DFT results

A Nb<sub>Mo</sub> center in BaMo<sub>4</sub>O<sub>8</sub>(PO<sub>4</sub>)<sub>2</sub> (space group No. 121) was studied in r²SCAN with HSE06 band edges, where its zero phonon line (hole capture at charge -1) equals 2.24 eV, its relaxation energy (hole capture at charge -1) equals 1.07 eV, its mean phonon energy (hole capture at charge -1) equals 62 meV, its lower bound on the Huang Rhys factor (hole capture at charge -1) equals 17.3, its classical barrier to nonradiative capture (hole capture at charge -1) equals 0.31 eV and its emission peak if radiative (hole capture at charge -1) equals 1.16 eV. Within r²SCAN with HSE06 band edges, a V<sub>B</sub> center in α-lithium orthoborate is found to have a zero phonon line (electron capture at charge -1) of 3.65 eV. Within r²SCAN with HSE06 band edges, a Ga<sub>i</sub> center in silver thiogallate (space group No. 33) (remark: further charges may be stable) is found to have a zero phonon line (electron capture at charge +2) of 1.90 eV, a relaxation energy (electron capture at charge +2) of 0.35 eV, a mean phonon energy (electron capture at charge +2) of 27 meV, a lower bound on the Huang Rhys factor (electron capture at charge +2) of 13.0, a classical barrier to nonradiative capture (electron capture at charge +2) of 1.69 eV and an emission peak if radiative (electron capture at charge +2) of 1.54 eV. A V<sub>As</sub> center in AsSe<sub>2</sub> (space group No. 5) (site 4c at 0.18 0.91 0.06) was studied in r²SCAN+rVV10 with HSE06 band edges (remark: From another starting structure this defect rearranged the whole cell, so a lower form exists, its energies are upper limits, and its levels may be wrong), where its zero phonon line (hole capture at charge 0) equals 1.04 eV, its relaxation energy (hole capture at charge 0) equals 0.72 eV, its mean phonon energy (hole capture at charge 0) equals 11 meV, its lower bound on the Huang Rhys factor (hole capture at charge 0) equals 67.9 and its classical barrier to nonradiative capture (hole capture at charge 0) equals 0.04 eV. N on Se's site in Si2SeS3 (space group Cm) was studied in r²SCAN+rVV10 with HSE06 band edges, where its zero phonon line (electron capture at charge 0) equals 2.44 eV, its relaxation energy (electron capture at charge 0) equals 0.24 eV, its mean phonon energy (electron capture at charge 0) equals 74 meV, its lower bound on the Huang Rhys factor (electron capture at charge 0) equals 3.3, its classical barrier to nonradiative capture (electron capture at charge 0) equals 5.00 eV and its emission peak if radiative (electron capture at charge 0) equals 2.20 eV. A Te<sub>Zn</sub> center in zinc telluride (space group No. 186) (site 2b at 1/3 2/3 0.75) was studied in r²SCAN+rVV10 with HSE06 band edges (remark: further charges may be stable), where its zero phonon line (hole capture at charge -2) equals 1.36 eV, its relaxation energy (hole capture at charge -2) equals 0.36 eV, its mean phonon energy (hole capture at charge -2) equals 14 meV, its lower bound on the Huang Rhys factor (hole capture at charge -2) equals 26.0, its classical barrier to nonradiative capture (hole capture at charge -2) equals 0.70 eV and its emission peak if radiative (hole capture at charge -2) equals 1.00 eV. Within r²SCAN+rVV10 with HSE06 band edges, a Cr<sub>Nb</sub> center in Ag<sub>3</sub>NbSe<sub>2</sub>S<sub>2</sub> (space group No. 35) (remark: further charges may be stable) is found to have a zero phonon line (electron capture at charge 0) of 1.60 eV, a relaxation energy (electron capture at charge 0) of 0.07 eV, an emission peak if radiative (electron capture at charge 0) of 1.53 eV and an emission width at 300 K (electron capture at charge 0) of 0.14 eV. A V<sub>Li</sub> center in LiHo<sub>3</sub>Ge<sub>2</sub>O<sub>8</sub>F<sub>2</sub> (space group No. 15) was studied in r²SCAN with HSE06 band edges (remark: further charges may be stable), where its zero phonon line (electron capture at charge 0) equals 4.58 eV, its relaxation energy (electron capture at charge 0) equals 1.52 eV, its mean phonon energy (electron capture at charge 0) equals 46 meV, its lower bound on the Huang Rhys factor (electron capture at charge 0) equals 33.2, its classical barrier to nonradiative capture (electron capture at charge 0) equals 1.53 eV and its emission peak if radiative (electron capture at charge 0) equals 3.06 eV.